Computed values

Compound, Symmetry, Functional, R at λ = 450 nm [%], R at λ = 550 nm [%], R at λ = 633 nm [%], R at λ = 650 nm [%]
Ba2AgAu3Ge4, #115, r²SCAN, 44, 47, 53, 54
YMgAl4, #71, r²SCAN, 65, 64, 66, 65
Y5Ni2As, #140, r²SCAN, 44, 50, 51, 51
CaPt2Al2, #139, r²SCAN, 57, 73, 75, 74
Sc3CSbN, #164, r²SCAN, 39, 50, 53, 53
Co4PdSe8, #216, r²SCAN, 44, 46, 43, 43
perovskite calcium ferrate(IV), #62, r²SCAN+U, 32, 26, 23, 23
La3Pd4Si2, #12, r²SCAN, 44, 47, 57, 58
Hf2ZnSi2, #12, r²SCAN, 49, 51, 52, 52
Y3PdGa5, #189, r²SCAN, 55, 56, 57, 58
Ru2P, Pnma, r²SCAN, 55, 58, 60, 60
La3Ge4, Immm, r²SCAN, 47, 41, 42, 43
Li2NiP2, P4/mbm, r²SCAN, 37, 29, 26, 26
LaAu2Ge, P63/mmc, r²SCAN, 47, 47, 49, 50
MgIrSi, #62, r²SCAN, 40, 49, 51, 50
Sc2Zn3Ge3, #47, r²SCAN, 66, 66, 65, 65
BaSrPdSi3, Fmmm, r²SCAN, 36, 32, 37, 39
LaScPt2, Amm2, r²SCAN, 43, 47, 45, 45
La2ScPd4Sb3, #115, r²SCAN, 46, 43, 47, 47
SrMg6Sn6, Immm, r²SCAN, 67, 68, 64, 64
AuSb3S, #11, r²SCAN+rVV10, 67, 67, 69, 69
V4GeSiN2, #187, r²SCAN, 45, 50, 57, 60
In11Sn, #191, r²SCAN, 91, 91, 90, 90
CrMnP, #189, r²SCAN, 42, 45, 51, 50
La2Ir3PtAl4, #115, r²SCAN, 56, 48, 50, 51
Nb2V3Cr, #166, r²SCAN, 62, 64, 63, 64
Zr3Rh3Zn2, #193, r²SCAN, 59, 57, 58, 58
Ta2VIr, #225, r²SCAN, 62, 63, 66, 66
Pt2AuB, #160, r²SCAN, 47, 54, 57, 57
MgAgAl2, #63, r²SCAN, 72, 63, 64, 64
La3P, #62, r²SCAN+rVV10, 47, 60, 64, 63
Y4Rh7Bi6, Im-3m, r²SCAN, 48, 50, 51, 52